Simulation summary

Q: What does r²SCAN+rVV10 give for Fr<sub>2</sub>Au<sub>2</sub>S<sub>3</sub> in #15?
A: The per-atom electron population of the occupied Au(5d) states is 9.6, the occupied Au 5d band center relative to the valence band maximum is -3.07 eV, the per-atom electron population of the occupied S(3p) states is 4.7 and the occupied S 3p band center relative to the valence band maximum is -2.49 eV.

Q: What does r²SCAN+rVV10 give for NaAgReCl6 in P-31c?
A: The effective hole mass parallel to the ab plane is 3.5 mₑ and the hole effective mass along the c axis is 3.1 mₑ.

Q: What does DFT-LDA give for MgGeTe<sub>2</sub> in #166 (remark: doubtful: it includes the strain energy of another functional's geometry)?
A: The heat of formation is -0.4 eV/atom.

Task: estimate the G0W0@r²SCAN result for MgCu2 in Fd-3m.
Answer: inelastic lifetime τ of 2 eV electrons in the G0W0 approximation 9.8 fs, λ<sub>IMFP</sub> of electrons at an energy of 2 eV (G0W0) 9.0 nm, λ<sub>IMFP</sub> of electrons at an energy of 5 eV (G0W0) 2.46 nm, τ<sub>h</sub> at 2 eV (G₀W₀) 9.9 fs and hot-hole inelastic mean free path λ<sub>h</sub> at 2 eV from one-shot GW 1.7 nm

Task: estimate the r²SCAN+rVV10 result for Ta<sub>4</sub>MoC<sub>4</sub> in #87.
Answer: electronic DOS in a window of about ±0.2 eV centered on the Fermi energy 0.228 states/eV per atom

Q: What does r²SCAN+rVV10 with HSE06 band edges give for orthorhombic LaRhO<sub>3</sub>(110)/hexagonal MoSe<sub>2</sub>(0001)?
A: The barrier height for holes going from LaRhO<sub>3</sub> to MoSe<sub>2</sub> is 0.0813 eV and the barrier height for electrons going from MoSe<sub>2</sub> to LaRhO<sub>3</sub> is 0.826 eV.

Task: estimate the r2SCAN meta-GGA result for the (001) surface plane of Zr<sub>3</sub>GaO in #63 (ZrGa termination above Zr and, on the other side, Zr termination above O).
Answer: surface energy averaged over both terminations 2.02 J m⁻² and mean tensile surface stress τ (in-plane average) 3.2 N/m

Task: estimate the HSE06 hybrid DFT result for K<sub>3</sub>Ba<sub>2</sub>F<sub>8</sub> in #65.
Answer: theoretical band gap in one spin channel 8.82 eV

Q: What does r2SCAN meta-GGA give for Ca4CuIn in C2/c?
A: The heat of formation is -0.2 eV/atom.

Task: estimate the r²SCAN+rVV10 result for C20H28CuNa2O26 in C2/m.
Answer: average Na Bader charge 0.90 e, average Cu Bader charge 1.35 e, average H Bader charge 0.57 e, average C Bader charge 0.68 e and average O Bader charge -1.26 e

Q: What does DFT (PBEsol) give for HfCuIn in #186?
A: The volume per atom is 18 Å3/atom.

Q: What does r2SCAN meta-GGA give for Zr<sub>6</sub>CoNi in #38?
A: The DOS at E<sub>F</sub> is 0.95 per eV per atom.

Q: What does r2SCAN meta-GGA give for SrAu2Zn4 in P42/mnm?
A: The orbital-resolved DOS at E<sub>F</sub> for Sr 4d (eV⁻¹ per Sr atom) is 0.54, the orbital-resolved DOS at E<sub>F</sub> for Au 5d (eV⁻¹ per Au atom) is 0.049 and the orbital-resolved DOS at E<sub>F</sub> for Zn 3d (eV⁻¹ per Zn atom) is 0.007.

Task: estimate the r2SCAN meta-GGA result for YPd<sub>8</sub>Ga<sub>4</sub> in #139.
Answer: shortest Pd–Ga bond length 2.58 Å and shortest Y–Pd bond length 2.96 Å

Q: What does r²SCAN+rVV10 give for Rb4MnS4 in P42/nmc?
A: The transport spin polarisation is 100 %.

Task: estimate the r2SCAN meta-GGA result for Nb<sub>2</sub>Cu in #69.
Answer: theoretical bandgap 0.0 eV

Q: What does r2SCAN meta-GGA give for Cd3BeO4 in Pmn21 (at 600 K)?
A: The frequency at 50% cumulative lattice thermal conductivity for 100 nm grains is 53 1/cm and the frequency at 90% cumulative lattice thermal conductivity for 100 nm grains is 131 1/cm.

Q: What does r2SCAN meta-GGA give for AuSbS in P213?
A: The per-atom electron population of the occupied Au(5d) states is 9.5, the mean energy of the filled gold 5d states measured from the Fermi level is -5.27 eV, the per-atom electron population of the occupied Sb(5s) states is 1.8, the mean energy of the filled antimony 5s states measured from the Fermi level is -9.60 eV, the per-atom electron population of the occupied Sb(5p) states is 2.9 and the mean energy of the filled antimony 5p states measured from the Fermi level is -4.43 eV.

Q: What does r²SCAN with spin–orbit coupling give for holes in Na3AlF6 in Immm?
A: The Seebeck coefficient α for a doping density of 1e+18/cm³ at 600 K is 872 μV K⁻¹, the Seebeck coefficient α for a doping density of 1e+19/cm³ at 600 K is 674 μV K⁻¹, the Seebeck coefficient α for a doping density of 1e+20/cm³ at 600 K is 475 μV K⁻¹ and the Seebeck coefficient α for a doping density of 1e+21/cm³ at 600 K is 276 μV K⁻¹.

Q: What does r2SCAN meta-GGA give for Mg<sub>3</sub>Ag<sub>2</sub>Ga<sub>4</sub> in #12?
A: The theoretical bandgap is 0.0 eV.

Task: estimate the r2SCAN meta-GGA result for Zr3Ir2Zn in P4/mmm.
Answer: CIE 1976 lightness 79, color coordinate a* 1, b* coordinate in CIELAB colour space 12 and CIELAB chroma 12

Task: estimate the r²SCAN+rVV10 result for Mn2Zr3Se8 in C2/m.
Answer: effective hole mass parallel to b 0.43 mₑ, hole effective mass at 5° from the normal to the bc plane 1.1 mₑ and effective hole mass along a direction tilted 5° from the c axis 1.4 mₑ

Task: estimate the r²SCAN+SOC result for the (100) surface plane of BaPd<sub>2</sub>Ag<sub>4</sub> in #139 (film 7.0 angstroms in thickness) (remark: doubtful: it includes the strain energy of another functional's geometry).
Answer: γ<sub>surf</sub> 0.8 J m⁻²

Task: estimate the r²SCAN with HSE06 band edges result for HfRh on GaAs(001) (remark: this method failed its lab check).
Answer: electron barrier height 0.45 eV and hole barrier height 0.77 eV